Computed values

Calculations on Ca5Al2Sb6 (space group Pbam) with r²SCAN yield a unit-cell volume of 762.6 Å³ and a number of formula units Z of 2.

With HSE06, we obtain for Pb4SSeTe2 (space group Fmmm) a cell volume of 1999 Å³ and a number of formula units Z of 8.

With r²SCAN, we obtain for Cd2Mn2SeTe3 (space group P3m1) (remark: not the ground state) a cell volume V of 255.5 Å³ and a number of formula units Z of 1.

With r2SCAN+rVV10, we obtain for RhRu7 (space group Fm-3m) a unit cell volume of 430.4 Å³ and a number of atoms in the cell of 32.

With r2SCAN+rVV10, we obtain for CaAlC (space group R-3m) a unit cell volume (hexagonal axes) of 301.1 Å³, a number of formula units Z of 6 and a volume per atom of 16.73 Å³.

With PBEsol, we obtain for Ba3Ta2CrO9 (space group P-3m1) a cell volume of 194.8 Å³ and a number of formula units Z of 1.

Calculations on SnO2 (space group I-42d) with PBEsol yield a unit cell volume (12 atoms) of 263.7 Å³ and a volume per atom of 21.97 Å³.

With r²SCAN, we obtain for La2NiIr3Ge4 (space group P-4m2) a unit-cell volume of 185.3 Å³ and a number of formula units Z of 1.

Calculations on Co3RuSi8 (space group Pm-3m) with GFN1-xTB (tight binding) yield a unit-cell volume (12 atoms) of 172.9 Å³ and a volume per atom of 14.41 Å³.

Calculations on MgCu2SnTe4 (space group I-42m) with r2SCAN+rVV10 yield a conventional cell volume of 472.4 Å³, a number of atoms in the cell of 16 and a volume per atom of 29.53 Å³.

With r²SCAN, we obtain for Y3Ni2Ge3 (space group Cmcm) a cell volume V (32 atoms) of 607.4 Å³ and a volume per atom of 18.98 Å³.

Calculations on rhombohedral double perovskite Pb2ScTaO6 with r²SCAN yield a unit-cell volume (hexagonal axes) of 408.3 Å³ and a number of formula units Z of 3.

Calculations on BaZr4Tc3Sb (space group P4/nmm) with r²SCAN yield a cell volume V of 416.9 Å³, a number of atoms in the cell of 18 and a volume per atom of 23.16 Å³.

Calculations on Pb2Zn3S2Se3 (space group R3m) with PBEsol yield a unit cell volume (hexagonal axes, Z = 3) of 777.9 Å³ and a volume per atom of 25.93 Å³.

Calculations on Ca2NCl (space group R-3m) with PBEsol yield a unit cell volume (hexagonal axes, 12 atoms) of 221.5 Å³ and a volume per atom of 18.45 Å³.

With r2SCAN+SOC, we obtain for La5YAu4Li2 (space group I4mm) a unit cell volume of 654.2 Å³, a number of atoms in the cell of 24 and a volume per atom of 27.26 Å³.

With PBEsol, we obtain for B2AsN (space group P-4m2) a conventional cell volume (4 atoms) of 37.64 Å³ and a volume per atom of 9.410 Å³.

With r2SCAN+U, we obtain for Na9Li3Fe6(PO4)8 (space group R3) a unit cell volume (hexagonal axes) of 2250 Å³ and a number of atoms in the cell of 174.

Calculations on wolframite-type NiWO4 with PET-OMat-S (machine-learned potential) yield a unit cell volume of 134.6 Å³ and a number of formula units Z of 2.

Calculations on Lu3O8 (space group P-62m) with PBEsol yield a unit cell volume (Z = 1) of 152.8 Å³ and a volume per atom of 13.89 Å³.

Calculations on cubic PbZrO3 with PBEsol yield a volume of the conventional unit cell (5 atoms) of 71.02 Å³.

With MACE-MPA-0 (machine-learned potential), we obtain for Al2MnNi (space group P4/mmm) a unit-cell volume of 50.58 Å³ and a number of formula units Z of 1.

With PET-OMat-S (machine-learned potential), we obtain for MgCd2Hg2Te5 (space group Imm2) a unit cell volume of 724.0 Å³ and a number of formula units Z of 2.

Calculations on TiNbGe (space group I4/mmm) with HSE06 yield a cell volume V of 201.5 Å³ and a number of formula units Z of 4.